Simulation summary

Calculations on a tetragonal LaOF(100)/cubic Ni(110) junction with r2SCAN+rVV10 (remark: this method missed its lab check) yield an out-of-plane static permittivity of the film's bulk crystal of 14.9 and a surface-normal component of the film material's bulk electronic dielectric tensor of 3.55.
With r2SCAN+rVV10, we obtain for a hexagonal BN(0001)/cubic TiN(100) junction (remark: this method missed its lab check) an out-of-plane static permittivity of the film's bulk crystal of 3.34 and a surface-normal component of the film material's bulk electronic dielectric tensor of 2.77.